DFT results

## CoCuAl4O8 [F-43m]
PBEsol results
volume of the conventional unit cell (Z = 4): 529.1 Å³
volume per atom: 9.448 Å³

## B2 RhHo
rVV10 results
conventional cell volume: 40.44 Å³
number of atoms in the cell: 2

## S [No. 20]
PBEsol+D3(BJ) results
volume of the unit cell (8 atoms): 173.2 Å³

## Zn$_{3}$Cd$_{2}$Te$_{5}$ [No. 160]
PET-OMAD-S (machine-learned potential) results
volume of the unit cell (hexagonal axes, 30 atoms): 913.5 Å³
volume per atom: 30.45 Å³

## ScIrRhGa [F-43m]
MACE-MPA-0 (machine-learned potential) results
volume of the conventional unit cell: 243.9 Å³
number of formula units Z: 4
volume per atom: 15.25 Å³

## Hg$_{4}$CdTe$_{5}$ [No. 82]
PBEsol results
cell volume V (20 atoms): 690.5 Å³

## A15 Nb3Pb [Pm-3n]
BEEF-vdW results
volume of the unit cell (Z = 2): 156.0 Å³

## Al$_{3}$InP$_{4}$ [No. 6]
r2SCAN results
volume of the unit cell: 173.4 Å³
number of atoms in the cell: 8
volume per atom: 21.67 Å³

## Ti6BSn2 [P-62m]
PET-OMat-S (machine-learned potential) results
volume of the conventional unit cell: 153.1 Å³
number of atoms in the cell: 9

## NaSrHg [P4/nmm]
r2SCAN+rVV10 results
unit cell volume (6 atoms): 206.5 Å³
volume per atom: 34.41 Å³

## intermetallic Pr₂CoGa₈ [P4/mmm, #123]
PBE results
conventional cell volume (Z = 1): 215.5 Å³
volume per atom: 19.59 Å³

## Zn$_{2}$Pd$_{5}$Cd [No. 131]
r2SCAN results
volume of the unit cell: 241.0 Å³
number of atoms in the cell: 16

## Ir$_{2}$Fe$_{3}$Ta$_{5}$Sb$_{5}$ [No. 44]
PBE results
conventional cell volume (30 atoms): 561.9 Å³

## Sr [Fm-3m]
PBEsol results
unit cell volume (4 atoms): 207.7 Å³

## SnZn$_{4}$Sr$_{2}$Si$_{3}$ [No. 115]
r2SCAN results
unit cell volume: 203.9 Å³
number of formula units Z: 1
volume per atom: 20.39 Å³

## V$_{2}$NaO$_{4}$ [No. 15]
r2SCAN results
conventional cell volume: 327.0 Å³
number of atoms in the cell: 28

## YbHgSn [P63mc]
r2SCAN-L results
volume of the conventional unit cell: 154.8 Å³
number of atoms in the cell: 6

## TeSe$_{2}$ [No. 5]
r2SCAN+D3 results
cell volume V (Z = 2): 174.1 Å³

## Cr$_{2}$Na$_{2}$O$_{7}$ [No. 12]
r2SCAN results
cell volume (Z = 2): 322.0 Å³

## Ba2Cu2O3 [C2/m]
r2SCAN results
volume of the conventional unit cell (Z = 2): 295.5 Å³

## Co$_{4}$Pd [No. 139]
MACE-MPA-0 (machine-learned potential) results
unit-cell volume: 119.1 Å³
number of formula units Z: 2

## NiLi$_{4}$TeO$_{6}$ [No. 12]
r2SCAN results
conventional cell volume: 214.6 Å³
number of formula units Z: 2

## Sr2NiCuP2 [P-6m2]
PBEsol results
unit cell volume: 118.1 Å³
number of formula units Z: 1
volume per atom: 19.68 Å³

## 1T'-TaTe2 [C2/m]
r2SCAN+D3(BJ) results
unit cell volume (Z = 6): 477.3 Å³
volume per atom: 26.52 Å³